Computed values

Compound  Space group  Theory  Result
ReCoCu2AuGe  #8  r2SCAN  maximum local magnetic moment 1.65 Bohr magnetons
Nb2VO4  #60  r2SCAN+U  maximum local magnetic moment 2.22 Bohr magnetons; magnetic polarization J 0.00 T; magnetic energy difference ΔE = E_other − E_FM (lowest-energy other order) -80.4 meV per magnetic atom
MgV2Se4  #26  r2SCAN+rVV10  maximum local magnetic moment 1.94 Bohr magnetons; magnetic polarization J 0.33 T; magnetic energy difference ΔE = E_other − E_FM (lowest-energy other order) 9 meV per magnetic atom
LaGdO2  #166  r2SCAN  maximum local magnetic moment 6.86 Bohr magnetons; magnetic polarization J 0.00 T; unsigned degree of spin polarisation at E_F 0.00 %; magnetic energy difference ΔE = E_other − E_FM (lowest-energy other order) -8 meV per magnetic atom